DFT results

r2SCAN with HSE06 band edges run on rhombohedral Zn4Se3S (R3m), F_S center finished: (+1/-1) charge transition level above the VBM = 1.86 eV, (+1/-1) charge transition level below the CBM = 0.61 eV
r2SCAN+U+rVV10 run on SnVO2 (P1) finished: E_form = -1.90 eV per atom
DFT-HSE06 run on tetragonal CaCu2O4 (I41/a) finished: calculated bandgap = 2.27 eV
DFT-PBEsol run on Ca3Pd2In3Ge (P-62m), (10-10) surface, 19.7 Å film finished: work function φ = 3.11 eV
DFT-r2SCAN run on orthorhombic Ac2BrF5 (Immm) finished: r2SCAN E_g w/o SOC = 6.04 eV
r2SCAN+rVV10 shifted to the HSE06 gap run on monoclinic C11H14N2O6S (P21) finished: long-wavelength limit of the optical refractive index n_∞ = 1.67, clamped-ion dielectric permittivity ε(∞) = 2.78, n at 589 nm = 1.70, Δn(λ → ∞) = 0.175, birefringence at 589 nm = 0.203, Abbe number V_d = 29
DFT-r2SCAN run on Ti3SnN (Pm-3m) finished: magnetic moment per atom = 0.58 μ_B/atom
r2SCAN+D4 run on hexagonal InGaS2 (P63mc), two-dimensional (2D) nanosheet, layer count 3 (remark: doubtful) finished: surface ionization potential (IP) = 6.60 eV
r2SCAN+U run on monoclinic CaTi4O8 (C2/m) finished: b-axis hole effective mass = 1.7 m_0, effective mass of holes in a direction inclined at 2° to [10−1] = 2.6 m_0, valence-band hole effective mass at an angle of 20° to the reciprocal axis c* = 8.7 m_0
r2SCAN+rVV10 run on monoclinic Ba2Sr2Pt (C2/m) finished: resistivity–mean free path product along the worst axis = 58.6 ×10⁻¹⁶ Ω m²
DFT-r2SCAN run on monoclinic LiRuF4 (P21/c) finished: volume = 11.1 Å^3/atom
r2SCAN+rVV10 shifted to the HSE06 gap run on monoclinic C16H36Ag2N4O5 (C2) finished: optical absorption edge at 1 μm⁻¹ (direct transitions only) = 5.65 eV, calculated onset energy in excess of the band gap E_g = 0.27 eV, optical absorption edge at 10 μm⁻¹ (direct transitions only) = 6.51 eV, direct optical absorption coefficient α at λ = 589 nm = 0.00 per μm, ideal solar conversion efficiency of a 0.5 micron thick PV cell without phonon-assisted absorption = 0.0 %
DFT-r2SCAN run on tetragonal La2AuZn4Ge3 (P-4m2) finished: n(Zn 3d) per atom summed over filled states = 9.9, E_F-referenced center of mass of the occupied Zn 3d partial DOS = -7.89 eV, n(Ge 4s) per atom summed over filled states = 1.6, E_F-referenced center of mass of the occupied Ge 4s partial DOS = -9.04 eV, n(Ge 4p) per atom summed over filled states = 3.6, E_F-referenced center of mass of the occupied Ge 4p partial DOS = -3.19 eV
r2SCAN+rVV10 with HSE06 band edges run on yttrium orthoaluminate (100) with an indium tantalate (110) overlayer finished: E_v(InTaO4) - E_v(YAlO3) = 0.72 eV, E_c(InTaO4) - E_c(YAlO3) = -1.28 eV
r2SCAN+rVV10 run on orthorhombic RbBi3S5 (Pnma) finished: shear modulus μ = 14.8 GPa, modulus of elasticity in tension = 39.0 GPa, Poisson's ratio (μ) = 0.32, mass density = 5.75 g/cm^3, modulus of hydrostatic compression = 35.4 GPa, universal anisotropy index A^U = 0.59
r2SCAN+rVV10 run on orthorhombic K5AsS4F2 (Amm2) finished: effective mass of electrons = 1.10 m_0